Computed values

r2SCAN+rVV10 run on Nb2AsS10 in P21212, no. 18 finished: smallest sulfur–sulfur separation d_min = 2.03 Å, minimum As–S interatomic distance = 2.14 Å, minimum Nb–S interatomic distance = 2.48 Å
r2SCAN run on Ti6ON in P-31c, no. 163 finished: minimum Ti–N interatomic distance = 2.06 Å, minimum Ti–O interatomic distance = 2.08 Å
r2SCAN run on Hf2ZrCu4Si4 in Immm finished: minimum Cu–Si interatomic distance = 2.33 Å, minimum Zr–Si interatomic distance = 2.77 Å, minimum Hf–Si interatomic distance = 2.81 Å
r2SCAN run on Hf8Rh3Ag in P4/mmm, no. 123 finished: minimum Hf–Rh interatomic distance = 2.82 Å, minimum Hf–Ag interatomic distance = 3.00 Å
r2SCAN run on natisite-type Na2TiGeO5 finished: minimum Ti–O interatomic distance = 1.71 Å, minimum Ge–O interatomic distance = 1.75 Å, minimum Na–O interatomic distance = 2.29 Å
r2SCAN run on Ti2CoPd in P4/mmm, no. 123 finished: minimum Ti–Co interatomic distance = 2.60 Å, minimum Ti–Pd interatomic distance = 2.73 Å
r2SCAN run on Hf3NbPd2 in P4/mmm finished: minimum Hf–Pd interatomic distance = 2.83 Å, minimum Hf–Nb interatomic distance = 2.91 Å
r2SCAN run on Ir8PdZnB6 in Pmmm, no. 47 finished: minimum Ir–B interatomic distance = 2.11 Å, minimum Ir–Zn interatomic distance = 2.79 Å, smallest palladium–palladium separation d_min = 2.79 Å
r2SCAN run on La4Pt3Au in Pmm2, no. 25 finished: minimum La–Pt interatomic distance = 2.97 Å, minimum Pt–Au interatomic distance = 3.05 Å
r2SCAN run on LiMnNp2O8 in Cmmm, no. 65 finished: minimum Mn–O interatomic distance = 1.86 Å, minimum Np–O interatomic distance = 1.91 Å, minimum Li–O interatomic distance = 1.97 Å
r2SCAN run on ordered Hf0.5Zr0.5Pd2In in P-6m2, no. 187 finished: minimum Pd–In interatomic distance = 2.69 Å, minimum Hf–Pd interatomic distance = 2.86 Å, minimum Zr–Pd interatomic distance = 2.88 Å
r2SCAN+U run on Sr2VF7 in P21/c, no. 14 finished: minimum V–F interatomic distance = 1.97 Å, minimum Sr–F interatomic distance = 2.43 Å
r2SCAN+rVV10 run on C10H8Cl2O4 in P-1, no. 2 finished: minimum C–H interatomic distance = 1.08 Å, minimum C–O interatomic distance = 1.21 Å, smallest carbon–carbon separation d_min = 1.38 Å, minimum C–Cl interatomic distance = 1.72 Å
r2SCAN+rVV10 run on U3HfSb5 in P63/mcm finished: minimum Hf–Sb interatomic distance = 2.93 Å, smallest antimony–antimony separation d_min = 3.10 Å, minimum U–Sb interatomic distance = 3.20 Å
r2SCAN run on Li3CmSb2 in P-3m1, no. 164 finished: minimum Li–Sb interatomic distance = 2.74 Å, smallest lithium–lithium separation d_min = 2.84 Å, minimum Cm–Sb interatomic distance = 3.21 Å
r2SCAN+rVV10 run on TlIn5I6 in C2/m, no. 12 finished: minimum In–I interatomic distance = 3.43 Å, minimum Tl–I interatomic distance = 3.46 Å
r2SCAN run on Ba2SrUO6 in Fm-3m finished: minimum U–O interatomic distance = 2.07 Å, minimum Sr–O interatomic distance = 2.38 Å, minimum Ba–O interatomic distance = 3.16 Å
r2SCAN run on Sc3Hf4 in P63/m finished: smallest hafnium–hafnium separation d_min = 3.12 Å, minimum Sc–Hf interatomic distance = 3.16 Å
r2SCAN run on HfRhIrSn in I-4m2, no. 119 finished: minimum Hf–Ir interatomic distance = 2.83 Å, minimum Hf–Rh interatomic distance = 2.83 Å, minimum Rh–Sn interatomic distance = 2.83 Å
r2SCAN run on YAgIn5 in P4/mmm, no. 123 finished: minimum Ag–In interatomic distance = 2.87 Å, smallest indium–indium separation d_min = 3.09 Å, minimum Y–In interatomic distance = 3.23 Å
r2SCAN+rVV10 run on Rb3La2NpTe6 in C2/m, no. 12 finished: minimum Np–Te interatomic distance = 3.19 Å, minimum La–Te interatomic distance = 3.24 Å, minimum Rb–Te interatomic distance = 3.63 Å
r2SCAN run on YAlO3 in Cmcm, no. 63 finished: minimum Al–O interatomic distance = 1.73 Å, minimum Y–O interatomic distance = 2.23 Å
r2SCAN+U run on Na2UF6 in P-3, no. 147 finished: minimum U–F interatomic distance = 2.22 Å, minimum Na–F interatomic distance = 2.30 Å
r2SCAN+rVV10 run on Ge2OF2 in C2/m, no. 12 finished: minimum Ge–O interatomic distance = 1.90 Å, minimum Ge–F interatomic distance = 1.91 Å
r2SCAN run on Ba2Au2Al6Ge3 in I4mm, no. 107 finished: minimum Au–Al interatomic distance = 2.58 Å, minimum Al–Ge interatomic distance = 2.59 Å, minimum Ba–Ge interatomic distance = 3.34 Å
r2SCAN run on La3Zn2Ga3 in Cmcm, no. 63 finished: smallest gallium–gallium separation d_min = 2.62 Å, minimum Zn–Ga interatomic distance = 2.66 Å, minimum La–Zn interatomic distance = 3.14 Å, minimum La–Ga interatomic distance = 3.17 Å
r2SCAN run on Pb2GaAlS5 in Cmc21, no. 36 finished: minimum Ga–S interatomic distance = 2.21 Å, minimum Al–S interatomic distance = 2.39 Å, minimum Pb–S interatomic distance = 2.76 Å
r2SCAN run on Cs4CdF6 in R-3c, no. 167 finished: minimum Cd–F interatomic distance = 2.26 Å, minimum Cs–F interatomic distance = 2.91 Å
r2SCAN+rVV10 run on Rb2NaZrCl6 in Fm-3m, no. 225 finished: minimum Zr–Cl interatomic distance = 2.53 Å, minimum Na–Cl interatomic distance = 2.66 Å, minimum Rb–Cl interatomic distance = 3.67 Å
r2SCAN run on Ti2(PO4)2(SO4) in Cc finished: minimum S–O interatomic distance = 1.46 Å, minimum P–O interatomic distance = 1.52 Å, minimum Ti–O interatomic distance = 1.85 Å
r2SCAN run on Y6IrSe3S2 in C2/m, no. 12 finished: minimum Y–Ir interatomic distance = 2.72 Å, minimum Y–S interatomic distance = 2.75 Å, minimum Y–Se interatomic distance = 2.89 Å
r2SCAN+rVV10 run on C24H32CuN8O4S2 in P-1, no. 2 finished: minimum N–H interatomic distance = 1.02 Å, minimum H–C interatomic distance = 1.08 Å, minimum N–C interatomic distance = 1.17 Å, minimum C–O interatomic distance = 1.23 Å, minimum C–S interatomic distance = 1.62 Å, minimum N–Cu interatomic distance = 1.95 Å